Computed values

formula; space group; system; theory; remark; result; expt.
C16H16N2O4; P-1; -; r2SCAN+rVV10; -; "shear modulus 5.9 GPa; Young's modulus 15.6 GPa; Poisson ratio 0.33; density 1.52 g/cm³; hydrostatic bulk modulus 13.3 GPa; universal anisotropy index 9.3"; -
GdNiAl; P-62m, #189; (10-10) surface, 5.9 Å slab; HISS; -; computed band gap 0.00 eV; -
ZnPbAs2; I-42d, #122; -; r²SCAN; -; density of states within about 0.2 eV of the Fermi level 0.030 states/eV per atom; -
YScIr2; Fm-3m, #225; -; r²SCAN; -; "states at Fermi level with spin-orbit coupling 0.29 per eV per atom; cohesive energy with spin-orbit coupling 6.13 eV/atom"; -
SrMnO2Cl; Cmcm, #63; -; r2SCAN+U; -; "field gradient Vzz (Cl) 0.164 ×10²¹ V/m²; field gradient's asymmetry (Cl) 0.24; quadrupole coupling size (Cl) 0.324 MHz; highest NQR line (Cl) 0.164 MHz"; -
NiPdTeO6; P4_2nm, #102; -; r2SCAN+U; -; "hole mass (in the ab plane) 8.1 m_e; hole mass (along c) 17 m_e"; -
Sc2CoNiZn2; Pmma, #51; m/n superlattice, m = 2, n = 2; r²SCAN; -; "density 6.346 g/cm³; mean distance to the nearest neighbour 2.598 Å; lattice constant a 5.011 Å; lattice constant b 5.126 Å; lattice constant c 13.78 Å; mean distance from Co to its 12 nearest neighbours 2.705 Å"; -
CaAg3In2; C2/m, #12; -; r²SCAN; -; "density 7.47 g/cm³; energy above competing phases 34 meV/atom; cohesive energy 2.84 eV/atom; states at Fermi level 0.35 per eV per atom"; -
hafnium trisulfide; P2_1/m, #11; -; r2SCAN+rVV10 with HSE06 band edges; -; "p type limit above valence band -0.38 eV; n type limit below conduction band -0.57 eV"; -
HgS; Pmn21; -; r2SCAN+rVV10; -; formation energy -0.16 eV per atom; HgS (α (cinnabar), P3121): formation enthalpy = -58.2 kJ/mol (298 K)
Mg14NiVO16; P4/mmm; at 600 K; r2SCAN+U; -; "lattice thermal conductivity (a) 15 W/(m K); lattice thermal conductivity (b) 15 W/(m K); lattice thermal conductivity (c) 16 W/(m K)"; -
Ti4Mo4C3N; I4mm, #107; -; MACE-MPA-0 (machine-learned potential); -; lowest optical phonon at the zone centre (negative if imaginary) 127.6 cm⁻¹; -
HgCd4Se5; R3m, #160; holes; r2SCAN+SOC; The undoped crystal's own electrons and holes change the coefficient by 10 μV/K or more up to 10¹⁸ per cm³ at 600 K and up to 10¹⁹ at 900 K, and the second set's often at heavier doping and lower temperature too. Those values, of which some even have their sign reversed, hang on the gap, and on giving electrons and holes the same relaxation time. r2SCAN usually makes a gap too narrow. HSE06 gives these bands a gap of 0.86 eV; "Seebeck coefficient at 300 K (doping 1e+18 per cm³) 440 μV/K; Seebeck coefficient at 300 K (doping 1e+19 per cm³) 250 μV/K; Seebeck coefficient at 300 K (doping 1e+20 per cm³) 103 μV/K; Seebeck coefficient at 300 K (doping 1e+21 per cm³) 41 μV/K"; -
inverse spinel magnesium gallate; Imma, #74; Ce atom occupying a Mg lattice site, under the most favorable growth conditions for the defect; r2SCAN with HSE06 band edges; further charges may be stable; formation energy with Fermi level at valence band top (charge +2) -3.30 eV; -
a-TaLaSiOx (Ta:La:Si = 74:19:7); -; -; r2SCAN+rVV10; a learned potential made the glass; "harmonic heat capacity (100 K) 0.136 J/(g K); harmonic heat capacity (150 K) 0.196 J/(g K); harmonic heat capacity (200 K) 0.242 J/(g K); harmonic heat capacity (250 K) 0.278 J/(g K); harmonic heat capacity (300 K) 0.305 J/(g K); harmonic heat capacity (400 K) 0.340 J/(g K)"; -
Ca2CdNSb; P4/mmm, #123; -; r²SCAN; -; lowest optical phonon at the zone centre (negative if imaginary) 38.05 cm⁻¹; -
AGGS; I-4, #82; Ag vacancy, under the most favorable growth conditions for the defect; r2SCAN with HSE06 band edges; further charges may be stable; "formation energy with Fermi level at valence band top (charge +1) 1.14 eV; formation energy with Fermi level at valence band top (charge 0) 1.08 eV; formation energy with Fermi level at valence band top (charge -1) 1.55 eV"; -
LuMnBO5; P2_1/c, #14; -; r2SCAN+U; -; density 6.40 g/cm³; -
ScInPbI6; P312, #149; -; SevenNet-l3i5 (machine-learned potential); -; bulk modulus 8 GPa; -
Zn3InAlN4; Pna2_1, #33; -; r²SCAN; -; computed band gap 0.27 eV; -
Rh3In3Ga; R-3m, #166; -; r²SCAN; -; "colour CIELAB (L*) 79; colour CIELAB (a*) 2; colour CIELAB (b*) 7; colour CIELAB (C*) 7"; -
Ti2NbAl5; I4/mmm, #139; -; r²SCAN; -; "quadrupole coupling size (Nb) 23.3 MHz; highest NQR line (Nb) 3.88 MHz"; -
Sr2Bi2O2Te3; C2/m, #12; -; HSE06+SOC; -; "undoped conductivity over relaxation time (best conducting, 900 K) 0.12 ×10¹⁸ per Ω m s; undoped conductivity over relaxation time (second, 600 K) 0.0028 ×10¹⁸ per Ω m s; undoped conductivity over relaxation time (second, 900 K) 0.094 ×10¹⁸ per Ω m s"; -
SrCdAsI; R-3m, #166; under biaxial strain of -1% in the (0001) plane; rVV10; without LO-TO splitting; highest zone-center phonon 173 cm⁻¹; -